Calculated properties

When Al4V2O9 (P-3c1) is calculated with r2SCAN+U and HSE06, the ε<sub>inf</sub> is 3.73, the refractive index n is 1.93, the birefringence is 0.047, the electronic zero-frequency reflectivity R(0) is 0.101, the electronic dipole polarizability is 15.5 Å³ per formula unit and the highest longitudinal-optic (LO) polar mode frequency is 847 cm-1.
We ran r2SCAN+U on MgMn2Fe2(PO4)4 (P1) and found that its energy above the hull (EAH) is 43 meV atom⁻¹ and its density ρ is 3.55 g/cc.
When Yb<sub>5</sub>Te<sub>4</sub>S (R-3m, rhombohedral) is calculated with HSE06, the calculated bandgap is 0.81 eV.
We ran r2SCAN on ScMg<sub>2</sub>Pd<sub>2</sub> (C2/m, monoclinic) and found that its Im ε<sub>inter</sub> at ħω = 0.5 eV is 30, its Im ε<sub>inter</sub> at ħω = 0.75 eV is 37, its Im ε<sub>inter</sub> at ħω = 1 eV is 42, its Im ε<sub>inter</sub> at ħω = 1.25 eV is 35, its Im ε<sub>inter</sub> at ħω = 1.5 eV is 27 and its Im ε<sub>inter</sub> at ħω = 2 eV is 14.